Calculated properties

Formula, Space group, Method, Remark, Average volume per atom [A^3/atom]
Ag2 F8 Sr1 Zr1, "Pmmm, No. 47", DFT-r2SCAN, -, 15
Co2 Cu1 Ir2 Pt1 Si6, "Pm, No. 6", MACE-MPA-0 (machine-learned potential), "doubtful: the cells may differ in a second way, such as a distortion that only some of them made, so their differences needn't come from the stated change", 14
Br1 Te1, "C2/m, No. 12", optB86b-vdW, -, 33
Mg1 Sn2, "Fddd, No. 70", DFT-r2SCAN, -, 25
Rb2Ni2PdS4, Fmmm, DFT-r2SCAN, -, 23
Sc12Co5Zn, Immm, DFT-r2SCAN, -, 19
B3 Ba1 C2 N1, "C2, No. 5", SCAN, -, 13
Pb7 S1 Te6, "R-3m, No. 166", DFT-PBEsol, -, 32